* MoTa₇ in P4/mmm: PET-OMat-S (machine-learned potential) unit-cell volume (8 atoms) 143.3 Å³
* BiMg₅Ga₂ in I4/mmm: BEEF-vdW unit-cell volume 360.2 Å³, number of atoms in the cell 16
* In₂PbTl₂S₅ in Cm: r²SCAN unit-cell volume (20 atoms) 513.2 Å³
* NbHf₅C₆ in P3₁12: r²SCAN unit-cell volume 440.6 Å³, number of formula units Z 3, volume per atom 12.24 Å³
* PbCsI₂Cl in P4/mmm: GGA-PBE unit-cell volume 236.4 Å³, number of formula units Z 1, volume per atom 47.29 Å³
* KGaSe₂O₆ in Pnma: r²SCAN unit-cell volume (Z = 4) 587.6 Å³
* HfVFeC in P4mm: r²SCAN unit-cell volume 104.4 Å³, number of atoms in the cell 8, volume per atom 13.05 Å³
* TiNbMoCo in F-43m: HSE unit-cell volume 243.6 Å³, number of formula units Z 4